DFT results

C8H7CuIN3 (P-1)
functional: r²SCAN+rVV10
electron density of states mass: 7.7 m_e
effective density of conduction states at 300 K: 5.4e+20 per cm³
distance to the next conduction band: 0.26 eV
hole mass: 8.5 m_e
hole density of states mass: 6.4 m_e
effective density of valence states at 300 K: 4e+20 per cm³

N5Si3Y (P212121, #19), vacant Y site, at the chemical potential limit most favorable to the defect
functional: r²SCAN with HSE06 band edges
formation energy with Fermi level at valence band top (charge +3): 4.88 eV
formation energy with Fermi level at valence band top (charge +1): 6.22 eV
formation energy with Fermi level at valence band top (charge -2): 9.26 eV
formation energy with Fermi level at valence band top (charge -3): 11.31 eV